According to DFT (PBEsol), CdVO3 (space group Cmcm) has a cell volume of 322.3 Å³ and a number of atoms in the cell of 20.
At the PET-OMAD-S (machine-learned potential) level, LiIrAl2 (space group Fm-3m) shows a cell volume of 214.9 Å³ and a number of formula units Z of 4.